Within PBEsol+DMFT, BaGe2RhSn (Fmm2) is found to have a Sommerfeld coefficient γ of 4.535 mJ/(mol K²).
FeNi14V (P4/mmm) was studied in DFT (r2SCAN), where its E_hull equals 32 meV per atom, its atomisation energy per atom equals 4.71 eV atom⁻¹, its density of states at the Fermi energy equals 1.17 per eV per atom, its γ_bare equals 44.0 mJ/(mol K²) and its crystal density equals 9.00 g/cm³.